## YScO2(O2) (P-1, no. 2)
DFT (r2SCAN) results
unit cell volume: 140.4 Å³
number of atoms in the cell: 12

## MnZn2 intermetallic (P4/mmm, no. 123)
PET-OMat-S (machine-learned potential) results
remark: not the ground state
unit cell volume (Z = 1): 51.52 Å³

## Na2FeInF7 (sodium iron indium fluoride) (Imma, no. 74)
PBE+U results
unit cell volume (44 atoms): 642.8 Å³

## Pd7B3 (palladium boride) (P6_3mc, no. 186)
DFT (r2SCAN) results
unit cell volume: 246.6 Å³
number of formula units Z: 2

## Li3Co3FeO8 (lithium cobalt iron oxide) (C2/m, no. 12)
r2SCAN+U results
unit cell volume (30 atoms): 256.8 Å³
volume per atom: 8.560 Å³

## Zn2TeSO8 (P-4m2, no. 115)
DFT (PBEsol) results
unit cell volume: 272.4 Å³
number of atoms in the cell: 12

## Ag2CuAl (I-4m2)
EAM (force field) results
unit cell volume: 126.5 Å³
number of atoms in the cell: 8
volume per atom: 15.81 Å³

## anatase-type SnO2 (I41/amd)
PET-OMat-S (machine-learned potential) results
unit cell volume: 170.4 Å³
number of formula units Z: 4

## Zr2Ni2Sn (Cmmm)
AM05 results
unit cell volume (10 atoms): 171.2 Å³

## W3Tc (Pm-3n)
DFT (PBE) results
unit cell volume (8 atoms): 127.1 Å³
volume per atom: 15.89 Å³

## ordered NaTa0.5Nb0.5S3 (R3, no. 146)
DFT (PBE) results
unit cell volume (hexagonal axes, 30 atoms): 655.7 Å³
volume per atom: 21.86 Å³

## Ag9Cu intermetallic (P4/m, no. 83)
DFT (PBEsol) results
unit cell volume: 161.4 Å³
number of formula units Z: 1

## Ga7P4As3 (R3, no. 146)
GFN1-xTB (tight binding) results
unit cell volume (hexagonal axes, 42 atoms): 969.5 Å³
volume per atom: 23.08 Å³

## CuSn2As3 (copper tin arsenide) (Cc, no. 9)
DFT (r2SCAN) results
unit cell volume: 613.7 Å³
number of formula units Z: 4
volume per atom: 25.57 Å³

## NbTi3Sb2P2 (P3m1, no. 156)
hybrid DFT (HSE06) results
unit cell volume (8 atoms): 142.4 Å³
volume per atom: 17.80 Å³

## CrMoCo8 intermetallic (P4/m, no. 83)
r2SCAN+rVV10 results
remark: doubtful
unit cell volume: 113.3 Å³
number of atoms in the cell: 10
volume per atom: 11.33 Å³

## TaNb2V3N6 (tantalum niobium vanadium nitride) (P-6, no. 174)
PET-MAD-S 1.6 (machine-learned potential) results
unit cell volume: 126.5 Å³
number of atoms in the cell: 12
volume per atom: 10.54 Å³

## In4SnSb (indium tin antimonide) (P4mm, no. 99)
DFT (r2SCAN) results
unit cell volume: 166.7 Å³
number of formula units Z: 1

## Mg8SeTe7 (Pmm2, no. 25)
DFT (r2SCAN) results
unit cell volume: 524.2 Å³
number of formula units Z: 1

## LAH (LiAlH4) (I-4, no. 82)
DFT (r2SCAN) results
unit cell volume: 184.6 Å³
number of atoms in the cell: 12

## Y2MgRu5Si2 (yttrium magnesium ruthenium silicide) (P4/mbm, no. 127)
DFT (r2SCAN) results
unit cell volume: 324.8 Å³
number of formula units Z: 2

## NaMn2O4 (sodium manganese oxide) (C2/m, no. 12)
DFT (PBE) results
unit cell volume (14 atoms): 160.0 Å³
volume per atom: 11.43 Å³

## ThRhAlSi (thorium rhodium aluminum silicide) (Cmcm, no. 63)
DFT (r2SCAN) results
unit cell volume (16 atoms): 308.2 Å³
volume per atom: 19.26 Å³

## BiInWSe5 (bismuth indium tungsten selenide) (P-1, no. 2)
r2SCAN+rVV10 results
unit cell volume (64 atoms): 1606 Å³